We ran r²SCAN on LiReO3 in Pnma and found that its density is 7.98 g/cm^3, its cohesive energy is 5.38 eV/atom and its electronic DOS g(EF) is 0.332 per eV per atom.
When normal spinel In2MgS4 is calculated with r2SCAN+rVV10, the density is 4.07 g/cm^3, the energy relative to competing phases is -18 meV/atom and the cohesive energy is 3.83 eV/atom. In experiments on it, the density is 4.132 g/cm³ (spinel, X-ray density).
We ran r2SCAN+U on O6VW2 in P42/mnm and found that its density is 8.50 g/cm^3.
We ran r2SCAN+rVV10 on Au2MgSe4Sn in I-4 and found that its density is 6.66 g/cm^3, its cohesive energy is 3.36 eV/atom and its electronic DOS g(EF) is 0.005 per eV per atom.
When CoSiTa4 in P4/mcc is calculated with r²SCAN, the density is 14.22 g/cm^3, the cohesive energy is 7.28 eV/atom and the electronic DOS g(EF) is 0.71 per eV per atom.
We ran r²SCAN on CaMgPb in F-43m and found that its density is 4.85 g/cm^3, its energy relative to competing phases is 80 meV/atom and its cohesive energy is 2.70 eV/atom.
We ran r²SCAN on C2FeO6Rb in P-421m and found that its density is 2.34 g/cm^3, its energy relative to competing phases is 884 meV/atom and its cohesive energy is 4.54 eV/atom.
When Cu2NiSb2Zn in Pmm2 is calculated with r²SCAN, the density is 8.34 g/cm^3, the cohesive energy is 3.23 eV/atom and the electronic DOS g(EF) is 0.301 per eV per atom.